Calculated properties

Sc2RuInC in P4/mmm | DFT (r2SCAN) | electrons per atom (filled shells, In 5p): 2.5 | band centre from the Fermi level (filled shells, In 5p): -2.58 eV | electrons per atom (filled shells, C 2p): 3.3 | band centre from the Fermi level (filled shells, C 2p): -4.09 eV
Cs2Bi2O5 in P1, under uniaxial strain of -2.25% in the [100] direction | DFT (PBEsol) | static dielectric constant: 12.7
GdBi2O4I in P4/mmm | r2SCAN shifted to the HSE06 gap | refractive index at 589 nm (across c): 2.63 | refractive index at 589 nm (along c): 2.49
TlYTe2 in R-3m | r2SCAN+rVV10 | density: 6.68 g/cm³ | energy above competing phases: -53 meV/atom | cohesive energy: 4.17 eV/atom [expt.: density = 6.49 g/cm³ (α-NaFeO2 type, X-ray density)]